Au2 Ca3 Zn9 in Immm by r²SCAN → shortest Zn–Zn distance 2.57 Å, shortest Au–Zn bond length 2.64 Å, shortest Ca–Zn bond length 3.04 Å
Rb2Sb2Se3S in P1, Se vacancy, site 1a at 0.93 0.46 0.93 by DD-RSH-CAM (remark: further charges may be stable) → transition level ε(+2/+1) measured from the VBM 0.94 eV, transition level ε(+2/+1) measured down from the CBM 1.71 eV, transition level ε(+1/0) measured from the VBM 1.22 eV, transition level ε(+1/0) measured down from the CBM 1.44 eV
Ge2 O8 Pa1 Tm1 in I-4m2 by r²SCAN (remark: 4f levels left out) → calculated band gap 3.61 eV
half-Heusler ScPtSb in F-43m, electrons by HSE06 + spin-orbit coupling → 600 K Seebeck coefficient when doped to 1e+18 carriers per cubic centimeter -698 μV/K, 600 K Seebeck coefficient when doped to 1e+19 carriers per cubic centimeter -511 μV/K, 600 K Seebeck coefficient when doped to 1e+20 carriers per cubic centimeter -314 μV/K, 600 K Seebeck coefficient when doped to 1e+21 carriers per cubic centimeter -132 μV/K